| compound | symmetry | functional | result |
|---|---|---|---|
| Al1 Ni1 | Pmmn | EAM (force field) | cell volume (Z = 2) 48.99 Å³ |
| RhPSe | Pmn21 | DFT (r2SCAN) | cell volume 101.8 Å³; number of formula units Z 2 |